Calculated properties

With GGA-PBEsol, we obtain for cubic Ba2OsInO6 (space group Fm-3m) (remark: not the ground state) a total spin moment of 3.00 μB per formula unit. With r²SCAN, we obtain for LuZn2SbO6 (space group R3) a magnetic moment of 0.00 μB per formula unit. With GGA-PBE, we obtain for orthorhombic LiTa2WB6 (space group Amm2) a magnetic moment of 0.00 μB/formula unit. With r²SCAN, we obtain for tetragonal Fe2Pt3Co3 (space group P4mm) (remark: another spin order may be lower) a magnetic moment of 12.48 μB/formula unit. Calculations on monoclinic V6O7F5 (space group C2) with GGA-PBEsol yield a magnetic moment per formula unit of 11.00 μB. Calculations on hexagonal Zr6FeAl2 (space group P-62m) with r²SCAN yield a magnetic moment per formula unit of 0.00 μB. Calculations on triclinic Fe5(OH)3F7 (space group P1) with r²SCAN+U (remark: the magnetic order is undecided) yield a net magnetic moment of 12.00 μB per formula unit. Calculations on cubic Mn3As (space group Pm-3n) with r²SCAN yield a magnetic moment of 3.39 μB per formula unit. Calculations on tetragonal MnSe (space group I-4m2) with WC yield a net magnetic moment of 0.00 μB/formula unit. Calculations on rhombohedral CuPtF6 (space group R-3) with r²SCAN (remark: another spin order may be lower) yield a total magnetization per formula unit of 1.00 μ_B. With r²SCAN, we obtain for monoclinic Zn3MnVN4 (space group P2) a net moment per formula unit of 0.00 μB. With r²SCAN, we obtain for Ga3AlO6 (space group C2) a total magnetization per formula unit of 0.00 μ_B. With GGA-PBEsol, we obtain for TbY2AuZn2 (space group P-3m1) (remark: another spin order may be lower) a magnetic moment of 5.96 μB per formula unit. With GGA-PBEsol, we obtain for V3InO6 (space group R3) (remark: another spin order may be lower) a net magnetisation of 6.0 μB per formula unit. Calculations on cubic Cr4AgZnSe8 (space group F-43m) with HSE yield a net moment of 11.27 μB/formula unit. Calculations on monoclinic CaW2O6 (space group C2/m) with r²SCAN+U yield a total spin moment per formula unit of 2.00 μB. Calculations on rhombohedral CaGa2Sb2 (space group R-3m) with r²SCAN yield a total magnetic moment of 0.00 μB per formula unit. Calculations on orthorhombic SrCo2Ga5 (space group Immm) with r²SCAN yield a net magnetic moment of 0.00 μB/formula unit. With optPBE-vdW, we obtain for Ni8CuAu2 (space group C2/m) (remark: another spin order may be lower) a magnetic moment per formula unit of 3.95 μB. With r²SCAN, we obtain for tetragonal Mn3WN4 (space group I-42m) a total spin moment of 0.00 μB/formula unit. With r²SCAN+rVV10, we obtain for trigonal Si2HI (space group P3m1) a total magnetic moment of 0.00 μB/formula unit. With GGA-PBE, we obtain for trigonal Fe5Co (space group P-3m1) a total spin moment per formula unit of 9.26 μB. With r²SCAN, we obtain for orthorhombic TiW4Mn5 (space group Cmmm) a total magnetization per formula unit of 0.00 μ_B. With r²SCAN, we obtain for Ba6ZnSnO2 (space group Pmma) a total spin moment of 0.00 μB/formula unit. Calculations on HfTa4Ru5 (space group P4/mmm) with r²SCAN yield a net magnetic moment of 0.08 μB per formula unit. Calculations on cubic AuBe2 (space group Fd-3m) with r²SCAN yield a magnetic moment of 0.00 μB/formula unit. With r²SCAN, we obtain for Cu6As (space group P63/m) a total magnetic moment of 0.00 μB/formula unit. With vdW-DF3-opt2, we obtain for LaN (space group P4/nmm) a net magnetisation of 0.00 μB per formula unit. With r²SCAN, we obtain for tetragonal AgCd2InSe4 (space group I-42m) a total spin moment of 0.00 μB/formula unit. Calculations on hexagonal SrCa3Ga4Si4 (space group P-6m2) with r²SCAN yield a total spin moment of 0.00 μB/formula unit. Calculations on tetragonal Na5WSbSe8 (space group I-4m2) with r²SCAN+rVV10 yield a magnetic moment per formula unit of 0.00 μB. Calculations on Sr3Ge3H2 (space group C2/m) with r²SCAN+rVV10 yield a total spin moment per formula unit of 0.00 μB.